Calculated properties

According to MACE-MPA-0 (machine-learned potential), monoclinic Sr5Pt4 (C2/m, No. 12) has a cell volume (Z = 2) of 540.0 Å³ and a volume per atom of 30.00 Å³.
According to r²SCAN, orthorhombic NiCuSn8 (C222, No. 21) has a cell volume (20 atoms) of 465.7 Å³.
According to r²SCAN, Ge2SiTe3 (P3m1) has a cell volume of 162.9 Å³ and a number of atoms in the cell of 6.
According to HSE, KCuC2 (P4/mmm) has a cell volume of 92.86 Å³, a number of formula units Z of 1 and a volume per atom of 23.21 Å³.
According to GGA-PBEsol, monoclinic Co3TlInO8 (Cm, No. 8) has a cell volume of 277.5 Å³, a number of atoms in the cell of 26 and a volume per atom of 10.67 Å³.
At the MS-PBEl level, KAg3ZrSe3S (R3m) shows a cell volume (hexagonal axes, 27 atoms) of 803.7 Å³.
At the r²SCAN level, Zr16N17 (R-3m) shows a cell volume (hexagonal axes, 99 atoms) of 1203 Å³.
At the r²SCAN level, Ba2Cu2PSbF2 (P4mm) shows a cell volume of 169.3 Å³ and a number of formula units Z of 1.
According to PET-OMAD-S (machine-learned potential), tetragonal ScHfRu2 (P4/mmm, No. 123) has a cell volume of 64.58 Å³, a number of atoms in the cell of 4 and a volume per atom of 16.14 Å³.
At the CAM-B3LYP level, tetragonal AgAuZnSiTe4 (I-4, No. 82) shows a cell volume of 481.6 Å³ and a number of formula units Z of 2.
At the PBE+D3 level, orthorhombic aluminum oxide chloride (Pmmn, No. 59) shows a cell volume (Z = 2) of 90.00 Å³.
At the LDA level, orthorhombic ordered Ba0.5Sr0.5Hf0.5Ti0.5O3 (Pmm2, No. 25) shows a cell volume (10 atoms) of 129.0 Å³ and a volume per atom of 12.90 Å³.